DFT results

r2SCAN meta-GGA gives orthorhombic Zr2Co (space group Immm) a colour CIELAB (L*) of 80, a colour CIELAB (a*) of 0.00, a colour CIELAB (b*) of 2 and a colour CIELAB (C*) of 2.
HSE06 hybrid DFT gives monoclinic ordered Mg0.5Zn2.5N2 (space group C2) a theoretical least direct gap of 1.30 eV, a density of 5.94 g/cm³ and an energy above competing phases of 113 meV/atom.
r2SCAN+U predicts that trigonal MgCoTeO6 (space group P-31c) has a largest spin moment within a sphere of 0.93 μB.
HSEsol+SOC gives rhombohedral BaLaTe2 (space group R-3m) a theoretical band gap of 0.00 eV.